## Ba2Ca3Ag4 (P21/c)
DFT (r2SCAN) results
worst-axis resistivity scaling figure of merit ρ_0 × λ: 41.4 ×10⁻¹⁶ Ω m²

## Pb3(BO3)2 (R-3), (0001) surface plane
r2SCAN+rVV10 results
surface ionization potential (IP): 4.5 eV

## Cu2CdSnTeSe3 (Cm), temperature: 300 K
r2SCAN+rVV10 results
lattice contribution to the thermal conductivity parallel to a: 4.3 W m-1 K-1
κ_L along b: 4.3 W m-1 K-1
LTC along the c-axis: 3.9 W m-1 K-1

## Ti17Sn (P6/mmm), close pair
DFT (LDA) results
remark: doubtful: it includes the strain energy of another functional's geometry
pair interaction energy (negative = attractive): 0.641 eV

## Sn4Se3Te (Cmmm)
hybrid DFT (HSE06) results
enthalpy of formation: -0.4 eV atom⁻¹

## marcasite FeS2 (Pnnm), (010) surface plane, S termination above Fe, from the bulk band edges
hybrid DFT (HSE06) results
surface ionization potential (IP): 5.5 eV

## Na6CdO4 (P42/nmc)
DFT (r2SCAN) results
principal EFG component V_zz at the Cd site: 7.01 ×10²¹ V/m²
EFG asymmetry (Cd): 0.00
principal EFG component V_zz at the O site: 4.23 ×10²¹ V/m²
EFG asymmetry (O): 0.07
absolute value of the nuclear quadrupole coupling constant of oxygen: 2.62 MHz
highest NQR transition frequency for O: 0.785 MHz

## Zr5FeAu2 (Pbam)
DFT (r2SCAN) results
density of states at the Fermi level with spin-orbit coupling: 0.82 per eV per atom

## Ca3YTi4O12 (Pm)
r2SCAN+U results
3d-projected local density of states at the Fermi level per eV per calcium atom: 0.014
4d-projected local density of states at the Fermi level per eV per yttrium atom: 0.022
3d-projected local density of states at the Fermi level per eV per titanium atom: 0.70
2p-projected local density of states at the Fermi level per eV per oxygen atom: 0.022

## B2 MgAg (Pm-3m)
DFT (r2SCAN) results
K_0: 72 GPa
expt.: bulk modulus 64.8 GPa (beta', single crystal, 350 K, from single-crystal elastic constants)

## MnPd14Ag (P4/mmm)
r2SCAN with spin–orbit coupling results
magnetocrystalline anisotropy constant: -0.49 MJ/m³
magnetocrystalline anisotropy energy: -0.74 meV per magnetic atom
net spin magnetization: 0.43 T

## NdPaC2 (P2/m), (100) surface plane
DFT (r2SCAN) results
E_surf: 1.2 J m⁻²

## SmCuS2 (P21/c)
DFT (r2SCAN) results
principal EFG component V_zz at the Cu site: 1.49 ×10²¹ V/m²
EFG asymmetry (Cu): 0.46
absolute value of the nuclear quadrupole coupling constant of copper: 7.95 MHz
highest NQR transition frequency for Cu: 4.11 MHz

## MgHfPd2 (Fm-3m), (111)-plane biaxial strain: +1%
hybrid DFT (HSE06) results
frequency of the lowest Γ-point optical mode (negative values denote imaginary frequencies): 89.55 1/cm

## 3C-SiC, carriers: holes
PBEsol, with the gap widened to HSE06's results
electronic part of the relative permittivity after widening the bandgap to that of HSE06: 6.3
static relative permittivity ε_r with the bandgap opened to match HSE06: 9.7

## Y2NaAgS4 (Pm)
DFT (r2SCAN) results
enthalpy of formation: -1.8 eV atom⁻¹